Simulation summary

PET-OMat-S (machine-learned potential) gives trigonal CsTe2Y (P-3m1, No. 164) (remark: without LO-TO splitting) a highest Γ-point phonon frequency of 171 1/cm.
DFT (r2SCAN) gives orthorhombic ordered Ba0.5Sr0.5Mg5 (Pmmm, No. 47) an Im ε_inter at ħω = 0.5 eV of 48, an Im ε_inter at ħω = 0.75 eV of 36, an Im ε_inter at ħω = 1 eV of 35, an Im ε_inter at ħω = 1.25 eV of 35, an Im ε_inter at ħω = 1.5 eV of 33 and an Im ε_inter at ħω = 2 eV of 15.
Meep, on r²SCAN with the gap of HSE06 gives rhombohedral Ac6O12Os (R-3, No. 148) a wire-grid extinction ratio (ER) at λ = 248 nm of 4.9 dB and a wire grid polarizer transmission (248 nm) of 74 %.
r²SCAN+SOC gives neutral Zn_V in rhombohedral Ga3VZn3 (R-3m, No. 166) (28-atom cell, from the pure elements) an energy of formation of 2.7 eV.
PET-OMat-S (machine-learned potential) gives monoclinic Pb5Se6Zn (C2/m, No. 12) a volume per atom of 28 Å³/atom.
DFT (r2SCAN) gives Ti3MoMn4 (P4/mmm) an electric field gradient (EFG) V_zz at molybdenum nuclei of 0.05 ×10²¹ V/m², an asymmetry parameter η of the Mo EFG tensor of 0.00, a magnitude of the Mo quadrupole coupling constant of 0.024 MHz and a max. NQR freq. (Mo) of 0.007 MHz.
HSE06@PBE predicts that trigonal ordered Ga0.5Al0.5N (P3m1, No. 156) (at 6 GPa) has a calculated smallest valence-to-conduction band gap at the same k-point of 4.469 eV.
DFT (r2SCAN) predicts that tetragonal ordered Ba0.5Sr0.5GaSn (P4mm, No. 99) (on the lattice of BaSrGa2Al2) has an average nearest-neighbor distance of 3.011 Å and a ⟨d⟩ from the Sn site to its 4 NNs of 2.897 Å.
r²SCAN+rVV10 predicts that monoclinic ordered AgGaTe0.5Se1.5 (C2, No. 5) has an avg. on-site spring constant k of Ag of 51 N/m, an avg. on-site spring constant k of Ga of 145 N/m, an avg. on-site spring constant k of Te of 130 N/m and an avg. on-site spring constant k of Se of 130 N/m.
DFT (r2SCAN) predicts that rhombohedral LaPtRh2 (R-3m, No. 166) has an Im ε_inter at ħω = 3 eV of 17 and an Im ε_inter at ħω = 5 eV of 8.3.
DFT (r2SCAN) gives tetragonal CoLaOP (P4/nmm, No. 129) an Im ε_inter at ħω = 3 eV of 4.4 and an Im ε_inter at ħω = 5 eV of 5.6.
DFT (r2SCAN) predicts that monoclinic Ba2GeInPd6 (C2/m, No. 12) (remark: metallic, and in good metals electrons carry most of the heat) has a Pugh's ratio B/G of 2.81, a compressional wave velocity of 3.65 km s⁻¹, a shear-wave speed c_s of 1.79 km s⁻¹, an average sound velocity of 2.01 km s⁻¹, a θ_Debye of 211 K and a minimum lattice contribution to the thermal conductivity of 0.50 W/m-K.
DFT (r2SCAN) gives trigonal ordered Cd0.125Mg0.875S0.75Se0.25 (P3m1, No. 156) a density ρ of 2.759 g/cm3, an average nearest-neighbor distance of 2.468 Å, a lattice parameter a of 4.073 Å, a lattice parameter c of 26.51 Å and a ⟨d⟩ from the Mg site to its 4 NNs of 2.486 Å.
HSE06 + spin-orbit coupling gives holes in monoclinic Li2Sn(OH)6·2H2O (P2_1/c, No. 14) (remark: The holes are so heavy that they may hop rather than move in bands, which the calculation assumes) a Seebeck coefficient at 300 K and a carrier concentration of 1e+18 cm⁻³ of 828 μV K⁻¹, a Seebeck coefficient at 300 K and a carrier concentration of 1e+19 cm⁻³ of 630 μV K⁻¹, a Seebeck coefficient at 300 K and a carrier concentration of 1e+20 cm⁻³ of 431 μV K⁻¹ and a Seebeck coefficient at 300 K and a carrier concentration of 1e+21 cm⁻³ of 230 μV K⁻¹.
DFT (r2SCAN) gives cubic Be5Co (F-43m, No. 216) a reflection dip wavelength λ_dip of 440 nm and a minimum reflectance of the dip of 42 %.
r²SCAN+rVV10 predicts that triclinic C15H15NSe2 (P-1, No. 2) has an electric field gradient (EFG) V_zz at nitrogen nuclei of -9.67 ×10²¹ V/m², an asymmetry parameter η of the N EFG tensor of 0.20, a magnitude of the N quadrupole coupling constant of 4.78 MHz and a max. NQR freq. (N) of 3.83 MHz.
DFT (r2SCAN) gives hexagonal FeSb2Ti6 (P-62m, No. 189) a 3d-projected electron count per Ti site in the occupied bands of 3.0, a barycentre of the filled part of the Ti 3d band referenced to the Fermi energy of -1.44 eV, a 3d-projected electron count per Fe site in the occupied bands of 6.9, a barycentre of the filled part of the Fe 3d band referenced to the Fermi energy of -2.20 eV, a 5s-projected electron count per Sb site in the occupied bands of 1.5 and a barycentre of the filled part of the Sb 5s band referenced to the Fermi energy of -10.46 eV.
DFT (r2SCAN) predicts that tetragonal CaLaSr2 (P4mm, No. 99) has a N(E_F) of 0.77 per eV per atom.
r²SCAN+rVV10 predicts that CrMo2Te6 (C2/m) has an electric field gradient (EFG) V_zz at chromium nuclei of -2.72 ×10²¹ V/m², an asymmetry parameter η of the Cr EFG tensor of 0.06, a magnitude of the Cr quadrupole coupling constant of 9.86 MHz, a max. NQR freq. (Cr) of 4.93 MHz, an electric field gradient (EFG) V_zz at molybdenum nuclei of -8.47 ×10²¹ V/m² and an asymmetry parameter η of the Mo EFG tensor of 0.54.
r²SCAN + spin-orbit coupling predicts that negative charge carriers (e⁻) in orthorhombic AuBiK2 (Cmcm, No. 63) (remark: The undoped crystal's own electrons and holes change the coefficient by 10 μV/K or more up to 10¹⁸ per cm³ at 900 K, and the second set's often at heavier doping and lower temperature too. Those values hang on the gap, and on giving electrons and holes the same relaxation time. r2SCAN usually makes a gap too narrow. HSE06 gives these bands a gap of 1.28 eV) has a (S²σ/τ)_max at T = 300 K subject to abs(S) ≥ 100 μV/K of 4.0 ×10¹⁰ W/(m K² s) and a (S²σ/τ)_max at T = 600 K subject to abs(S) ≥ 100 μV/K of 24 ×10¹⁰ W/(m K² s).
r²SCAN+rVV10 gives 6H-CdI2 (P-3m1, No. 164) (at 300 K) an upper cut-off frequency enclosing 50% of the integrated spectral thermal conductivity κ(ω) of 29 1/cm and an upper cut-off frequency enclosing 90% of the integrated spectral thermal conductivity κ(ω) of 64 1/cm.
DFT (r2SCAN) gives the (100) facet of filled skutterudite Ru4Sb12Sr (terminated by 4 Sb, with 4 Ru beneath and, on the other side, SrSb4-terminated, with 4 Sb beneath) an average surface formation energy of 0.85 J/m^2 and an isotropic part of the mean tensile surface stress of -0.1 N/m.
r²SCAN + spin-orbit coupling predicts that LiYF4 (I41/a) has a valence-band spin splitting Δ_v of 0.00 meV, a linear spin-splitting coefficient for holes of 0.00 eV Å, a spin splitting of the conduction band of 0.00 meV and a spin-splitting parameter α of the conduction band of 0.00 eV Å.
MACE-MPA-0 (machine-learned potential) gives monoclinic AuCa2Ga3 (Cm, No. 8) (-2.4% uniaxial strain along [001], other dimensions held) a lowest optical phonon frequency at Γ (imaginary shown as negative) of 60.27 1/cm.
r²SCAN+rVV10 predicts that orthorhombic AsAuSe (Pca2_1, No. 29) (at 300 K) has a cubic anharmonicity of the forces at classical thermal amplitudes as a percentage of the harmonic term of 17, a percent 4-phonon contribution to τ⁻¹ of heat-carrying phonons of 10 and a coherences' conductivity κ_C as a percentage of total lattice thermal conductivity of 1.
DFT (r2SCAN) gives orthorhombic CoFeIrRh (Pmmm, No. 47) a volume dependence of the magnetic moment, ∂ln m/∂ln V of 0.65 and a K of 230 GPa.
DFT (r2SCAN) predicts that Ag8InGa4 (C2/m) has a width of the hyperbolic frequency range of 0.00 eV and a mean ε2 over 800–2500 nm (interband only, no Drude term) of 61.
DFT (PBEsol) gives rhombohedral Al5As2N2P (R3m, No. 160) a lowest optical phonon frequency at Γ (imaginary shown as negative) of 47.94 1/cm.
DFT (r2SCAN) gives orthorhombic Au2BaGa (Pmmn, No. 59) an unscreened Drude plasma energy of 4.30 eV, a smallest eigenvalue of the unscreened plasma frequency tensor of 1.35 eV, a lowest-energy plasmon of 8.12 eV, a −ε′/ε″ (633 nm) of 0.46 and a total solar absorptance of an opaque surface of 39 %.
BEEF-vdW gives orthorhombic B4Ca2Pt2Rh3 (Fmmm, No. 69) a volume per atom of 14 Å³/atom.
r²SCAN+rVV10 gives triclinic C6H13NO3 (P-1, No. 2) a 2p-projected electron count per C site in the occupied bands of 2.7, a C 2p-band center vs. VBM (occupied states) of -5.02 eV, a 1s-projected electron count per H site in the occupied bands of 0.6, a H 1s-band center vs. VBM (occupied states) of -5.18 eV, a 2p-projected electron count per O site in the occupied bands of 4.7 and an O 2p-band center vs. VBM (occupied states) of -2.79 eV.
DFT (r2SCAN) predicts that tetragonal FH2Na3 (I4/mmm, No. 139) has a lowest optical phonon frequency at Γ (imaginary shown as negative) of 130.7 1/cm.